Calculations on the 189Os Mössbauer spectrum of LiLu2OsO6 in P21/c with DFT-r2SCAN yield an osmium isomer shift δ_IS (rel. to Ir-189 source) of -0.21 mm/s.

With DFT-r2SCAN, we obtain for 189Os Mössbauer spectroscopy of Ce2OsN3 in Immm an osmium isomer shift δ_IS (rel. to Ir-189 source) of -0.36 mm/s.